Simulation summary

Compound  Theory  Antiphase boundary energy on the glide plane [mJ/m²]  Antiphase boundary energy on the cross-slip plane [mJ/m²]  Change of the lattice constant by the solute [%]
Al3Sc with 5% Nb substituted for Sc  Ours   (PBE)  449  296  -0.677